When WMo2 (space group Cmmm) is calculated with DFT (r2SCAN), the bare Drude plasma energy is 7.36 eV, the lowest principal unscreened plasma frequency is 7.15 eV, the lowest plasmon energy is 15.44 eV, the solar absorptance at zero transmittance is 35 %, the visible transmittance T_vis at a film thickness of 10 nm is 15 % and the energy width ΔE of the hyperbolic window is 0.00 eV.

We ran DFT (r2SCAN) on TbNiAl (space group P-62m) and found that its plasma energy is 3.55 eV, its Fermi velocity vF (rms) is 3.49 ×10⁵ m/s, its ρλ is 14.4 ×10⁻¹⁶ Ω m², its ħω_p,min is 2.82 eV, its ωp,max is 4.69 eV and its best-axis ρλ is 8.65 ×10⁻¹⁶ Ω m².